Computed values

compound	symmetry	method	difference in optical absorption threshold between polarizations [eV]	independent-particle electronic dielectric constant	absorption coefficient at 589 nm [per μm]	maximum theoretical power conversion efficiency (PCE) of a solar absorber layer 30 nm thick [%]
TiVO<sub>3</sub>	No. 148	r²SCAN+U with independent particles and r²SCAN+U's gap	0.00	9.43	33.01	17.7